Task: estimate the r2SCAN+U+rVV10 result for NaV5Br12 [P1].
Answer: magnetic moment 0.44 Bohr magnetons per atom

Task: estimate the r2SCAN result for YScTi2Ge2 [#99].
Answer: max. atomic-sphere spin moment m_s 0.71 μB

Task: estimate the r2SCAN result for ordered BaMg1.5Zn0.5Sn2 [#115].
Answer: mean atoms-in-molecules (AIM) basin volume for Ba 29.7 Å^3, mean atoms-in-molecules (AIM) basin volume for Mg 8.2 Å^3, mean atoms-in-molecules (AIM) basin volume for Zn 21.6 Å^3 and mean atoms-in-molecules (AIM) basin volume for Sn 44.4 Å^3

Task: estimate the r2SCAN with hybrid band edges result for amorphous Mg0.6Y0.4O1.2 on 4H-SiC (remark: a learned potential made the glass).
Answer: valence band offset (VBO, hole barrier) 2.668 eV

Q: What does r2SCAN give for PdNi2Si2 [I4/mmm] (at 6 GPa)?
A: The optical reflectance for 589 nm light is 57.87 %, the n(589 nm) is 3.035, the imaginary part of the refractive index at 589 nm is 3.541, the n(193 nm) is 1.752 and the imaginary part of the refractive index at 193 nm is 2.003.

Q: What does r2SCAN+rVV10 give for AgIn5Te8 [#216]?
A: The spectral reflectance R(λ) at 450 nm is 41 %, the spectral reflectance R(λ) at 550 nm is 36 %, the spectral reflectance R(λ) at 633 nm is 35 % and the spectral reflectance R(λ) at 650 nm is 34 %.

Task: estimate the r2SCAN result for Ta2Nb9 [C2/m].
Answer: second-order elastic constant C44 39.9 GPa, second-order elastic constant C55 48.2 GPa, second-order elastic constant C66 39.4 GPa, second-order elastic constant C15 11.1 GPa, second-order elastic constant C25 -18.9 GPa and second-order elastic constant C35 6.9 GPa

Task: estimate the PET-MAD-S 1.6 (machine-learned potential) result for Zr3Ge4 [#63] (-1% biaxial strain in the (100) plane).
Answer: elastic strain energy 2.620 meV atom⁻¹ and mean in-plane normal stress in the tension-positive convention -2.216 GPa

Task: estimate the r2SCAN result for delta-Ni2Al3(01-11) surface (no spin).
Answer: work function 4.42 eV

Task: estimate the the RPA on formation and cohesion (on r2SCAN's orbitals) result for fluorite-type strontium chloride [#225].
Answer: RPA atomization energy per atom 4.14 eV atom⁻¹ and RPA formation energy -2.85 eV atom⁻¹
When it is measured, the cohesive energy is 295.2 kcal/mol and the formation enthalpy is -828.4 kJ/mol (298 K).

Task: estimate the r2SCAN result for Ca2SnN [Cmcm].
Answer: CIELAB lightness 75, colour parameter a* -2, CIELAB b* 11 and chroma (C*_ab) 11

Q: What does PBEsol give for CaPdH6 [#166]?
A: The calculated E_g is 0.96 eV.

Task: estimate the r2SCAN result for Mn2Co [#12].
Answer: product of resistivity and electron mean free path along the least favourable axis 38.0 ×10⁻¹⁶ Ω m²

Q: What does r2SCAN + spin-orbit coupling give for positive charge carriers (holes) in CsHSeO4 (caesium hydrogen selenate) [#14] (remark: The holes are so heavy that they may hop rather than move in bands, which the calculation assumes)?
A: The Seebeck coefficient at room temperature and a carrier concentration of 1e+18 cm⁻³ is 782 μV/K, the Seebeck coefficient at room temperature and a carrier concentration of 1e+19 cm⁻³ is 583 μV/K, the Seebeck coefficient at room temperature and a carrier concentration of 1e+20 cm⁻³ is 385 μV/K and the Seebeck coefficient at room temperature and a carrier concentration of 1e+21 cm⁻³ is 189 μV/K.

Q: What does r2SCAN give for the Zr_In-V_In complex in c-indium sesquioxide (remark: the host may rearrange around Zr_In–v_In(+1))?
A: The (+/2-) transition level above the valence band is 0.97 eV.

Q: What does r2SCAN+rVV10 with HSE06 band edges give for Al on Ge's site in Cs2GeCl6 [Fm-3m] (in the growth that favours it most)?
A: The E_form (E_F at midgap) is 0.88 eV.